Compound; Space group; System; Theory; Result
IrPdPt; P3m1; 193Ir Mössbauer spectrum; r2SCAN meta-GGA; iridium isomer shift referenced to metallic iridium -0.12 mm/s
AuSn; Pnma; -; r2SCAN meta-GGA; "rms vibrational amplitude of Au in the a direction at 298 K 0.112 angstrom; rms displacement of Au along the b axis at 298 K 0.139 angstrom; root-mean-square displacement of gold along the c axis at 298 K 0.106 angstrom; rms vibrational amplitude of Sn in the a direction at 298 K 0.130 angstrom; rms displacement of Sn along the b axis at 298 K 0.130 angstrom; root-mean-square displacement of tin along the c axis at 298 K 0.103 angstrom"
SrLaPdAu; Amm2; -; r2SCAN meta-GGA; "Sr-4d N(E_F) per eV per Sr atom 0.53; La-5d N(E_F) per eV per La atom 1.26; La-4f N(E_F) per eV per La atom 0.10; Pd-4d N(E_F) per eV per Pd atom 0.10; Au-5d N(E_F) per eV per Au atom 0.047"
V3Mn; P4/mmm; -; HSE06 hybrid DFT; mean atomic volume 12.2 Å³/atom
Bi6SeO12; R-3; -; r2SCAN meta-GGA; incompressibility 77 GPa
MnRu4Pb3; I4/mmm; under biaxial strain of -0.8% in the (001) plane; HSE06 hybrid DFT; calculated E_gap 0.00 eV
Ir2CuAl; Fm-3m; -; r2SCAN meta-GGA; minimum optical phonon frequency ω_min at the Γ point (imaginary modes negative) 138.4 cm⁻¹
K3Ag2Br7; I4/mmm; -; r²SCAN+rVV10; "mean Bader effective charge Q_B of K 0.88 e; mean Bader effective charge Q_B of Ag 0.64 e; mean Bader effective charge Q_B of Br -0.56 e"